DFT results

| Formula | Symmetry | Functional | Total magnetic moment [μB per formula unit] |
|---|---|---|---|
| silver indium sulfide | I-4m2, tetragonal | PBE | 0.00 |
| Ba7EuIr2O12 | R32, rhombohedral | r2SCAN | 0.00 |